First-principles data

We ran DFT (r2SCAN) on orthorhombic Pt₅Al₆ intermetallic (No. 71) and found that its unit-cell edge length a is 4.208 Å, its b lattice parameter is 6.260 Å, its cell length c is 12.61 Å, its mass density is 11.37 g/cm3 and its mean nearest-neighbour distance is 2.573 Å. We ran DFT (r2SCAN) on Sr2Au3ZnGe4 (P-4m2) and found that its EFG tensor eigenvalue V_zz for Sr is 2.75 ×10²¹ V/m², its Sr quadrupolar asymmetry parameter η_Q is 0.20, its Sr NQCC (absolute value) is 20.3 MHz, its max. NQR freq. (Sr) is 3.37 MHz, its EFG tensor eigenvalue V_zz for Zn is -2.68 ×10²¹ V/m² and its Zn quadrupolar asymmetry parameter η_Q is 0.00. We ran DFT (r2SCAN) on RbBaGaF6 (P-31c) and found that its Ba NQCC (absolute value) is 66.2 MHz, its max. NQR freq. (Ba) is 33.1 MHz, its EFG tensor eigenvalue V_zz for Ga is 1.73 ×10²¹ V/m², its Ga quadrupolar asymmetry parameter η_Q is 0.00, its Ga NQCC (absolute value) is 7.14 MHz and its max. NQR freq. (Ga) is 3.57 MHz. When tetragonal BaCa₂Zn intermetallic (No. 139) is calculated with DFT (r2SCAN), the mean imaginary dielectric constant ε₂ due to interband transitions at wavelengths of 800 to 2500 nm is 33. When tetragonal IrCu₈ intermetallic (No. 139) (+1.5% uniaxial strain along [110]) is calculated with PET-MAD-S 1.6 (machine-learned potential), the lowest q = 0 optical phonon frequency ν_opt (minus sign if imaginary) is 118.3 cm-1. We ran r²SCAN, against HSE06's band edges on Fe on C's site in C (Fd-3m) and found that its defect donor level below the conduction band edge is 4.80 eV, its acceptor ionization energy ΔE_A from the valence band edge is 4.20 eV and its deepest defect level measured from the nearest band edge is 1.10 eV. When R-phase BiFeO₃ (-1.5% uniaxial strain along [0001]) is calculated with PBEsol+U, the magnetization M is 0.0 Bohr magnetons per atom. In the lab, BiFeO3 (perovskite) shows a saturation moment per atom of 0.01 μB (in a saturating field, 5 K, weak ferromagnetism of canted antiferromagnet, epitaxial film, SQUID magnetometry). When Rb2CuV2O4(PO4)2 (P21/c) is calculated with DFT (r2SCAN), the hull distance is 0.0 meV/atom, the cohesion energy is 5.25 eV per atom and the mass density is 3.63 g/cm3.